DFT results

trigonal MnCdSeTe in No. 156
functional: DFT (PBE)
conventional cell volume: 96.94 Å³
number of atoms in the cell: 4
volume per atom: 24.23 Å³

KV4O10 in Pma2
functional: r2SCAN+U
conventional cell volume (Z = 2): 432.9 Å³

K2Cd3Te4 in Pnma
functional: r2SCAN+rVV10
conventional cell volume: 1247 Å³
number of formula units Z: 4

orthorhombic ZnSe2S in No. 40
functional: r2SCAN meta-GGA
conventional cell volume (16 atoms): 414.7 Å³

cubic ordered Na0.5Li0.5Ti2O4 in No. 216
functional: DFT (PBE)
conventional cell volume (56 atoms): 633.8 Å³

ScF3 in R-3c
functional: PET-OMat-S (machine-learned potential)
conventional cell volume (hexagonal axes): 403.8 Å³
number of formula units Z: 6

tetragonal Zr2Ni in No. 140
functional: optB88-vdW
conventional cell volume (Z = 4): 217.9 Å³

trigonal ordered In0.5Ga0.5As in No. 156
functional: PW91
conventional cell volume (4 atoms): 106.5 Å³